Mg2V2O7 (magnesium pyrovanadate) (space group C2/c, no. 15) by r²SCAN => unit-cell volume 586.1 Å³, number of formula units Z 4, volume per atom 13.32 Å³
In3AlAs2Bi2 (space group P3m1, no. 156) by GGA-PBEsol => unit-cell volume 250.2 Å³, number of atoms in the cell 8